Calculated properties

With r²SCAN, we obtain for Sc3Hf2Pt2Cu3Sn5 (C2) a conventional cell volume (30 atoms) of 613.8 Å³ and a volume per atom of 20.46 Å³.

With PBE, we obtain for Pr3SbTe3 (R3c) a conventional cell volume (hexagonal axes) of 1329 Å³, a number of formula units Z of 6 and a volume per atom of 31.65 Å³.